Computed values

Q: What does PBE give for VCr2O6 [P4_2/mnm, no. 136]?
A: The total spin moment per formula unit is 5.00 μB.

Task: estimate the r2SCAN+U result for BaNiInO4 [R-3, no. 148] (remark: the magnetic order is undecided).
Answer: total spin moment per formula unit 1.00 μB

Task: estimate the vdW-DF-cx result for FeNiCl4 [C2/m, no. 12] (remark: another spin order may be lower).
Answer: total spin moment per formula unit 6.0 μB

Task: estimate the r2SCAN result for GdTi2B6 [P6/mmm, no. 191].
Answer: total spin moment per formula unit 7.23 μB